Simulation summary

r2SCAN gives VRh2Pt (Amm2) an absorption cross section per particle volume (C_abs/V) for a small sphere immersed in water, 400 to 700 nm of 5.8 μm²/μm³ and an absorption cross section per particle volume (C_abs/V) for a small sphere immersed in water, 700 to 1350 nm of 2.1 μm²/μm³.
r2SCAN gives CsCl-type thorium monoarsenide an absorption cross section per particle volume (C_abs/V) for a small sphere immersed in water, 400 to 700 nm of 7.3 μm²/μm³ and an absorption cross section per particle volume (C_abs/V) for a small sphere immersed in water, 700 to 1350 nm of 6.7 μm²/μm³.
r2SCAN gives SrMg₉Ag₃ (C2/m) an absorption cross section per particle volume (C_abs/V) for a small sphere immersed in water, 400 to 700 nm of 16 μm²/μm³ and an absorption cross section per particle volume (C_abs/V) for a small sphere immersed in water, 700 to 1350 nm of 2.6 μm²/μm³.
r2SCAN+rVV10 predicts that Mg₅BiSb₂ (Immm) has an absorption cross section per particle volume (C_abs/V) for a small sphere immersed in water, 400 to 700 nm of 12 μm²/μm³ and an absorption cross section per particle volume (C_abs/V) for a small sphere immersed in water, 700 to 1350 nm of 5.1 μm²/μm³.
r2SCAN gives V₂PdPt (P4/mmm) an absorption cross section per particle volume (C_abs/V) for a small sphere immersed in water, 400 to 700 nm of 10 μm²/μm³ and an absorption cross section per particle volume (C_abs/V) for a small sphere immersed in water, 700 to 1350 nm of 4.1 μm²/μm³.
r2SCAN predicts that Pd₆Au₅Al (Immm) has an absorption cross section per particle volume (C_abs/V) for a small sphere immersed in water, 400 to 700 nm of 20 μm²/μm³ and an absorption cross section per particle volume (C_abs/V) for a small sphere immersed in water, 700 to 1350 nm of 4.6 μm²/μm³.
r2SCAN gives Sr₂Au₃Ga₄Si₂ (Cmmm) an absorption cross section per particle volume (C_abs/V) for a small sphere immersed in water, 400 to 700 nm of 19 μm²/μm³ and an absorption cross section per particle volume (C_abs/V) for a small sphere immersed in water, 700 to 1350 nm of 5.5 μm²/μm³.
r2SCAN predicts that ThIr (Cmcm) has an absorption cross section per particle volume (C_abs/V) for a small sphere immersed in water, 400 to 700 nm of 11 μm²/μm³ and an absorption cross section per particle volume (C_abs/V) for a small sphere immersed in water, 700 to 1350 nm of 5.9 μm²/μm³.
r2SCAN predicts that Ni₆RuPt (P4/mmm) has an absorption cross section per particle volume (C_abs/V) for a small sphere immersed in water, 400 to 700 nm of 11 μm²/μm³ and an absorption cross section per particle volume (C_abs/V) for a small sphere immersed in water, 700 to 1350 nm of 3.3 μm²/μm³.
r2SCAN gives BaCaPt2As2 (P-3m1) an absorption cross section per particle volume (C_abs/V) for a small sphere immersed in water, 400 to 700 nm of 26 μm²/μm³ and an absorption cross section per particle volume (C_abs/V) for a small sphere immersed in water, 700 to 1350 nm of 5.0 μm²/μm³.
r2SCAN gives Li2BaIn2Sn2 (R-3m) an absorption cross section per particle volume (C_abs/V) for a small sphere immersed in water, 400 to 700 nm of 10 μm²/μm³ and an absorption cross section per particle volume (C_abs/V) for a small sphere immersed in water, 700 to 1350 nm of 2.9 μm²/μm³.
r2SCAN gives MoCr2C (Cmcm) an absorption cross section per particle volume (C_abs/V) for a small sphere immersed in water, 400 to 700 nm of 9.5 μm²/μm³ and an absorption cross section per particle volume (C_abs/V) for a small sphere immersed in water, 700 to 1350 nm of 3.5 μm²/μm³.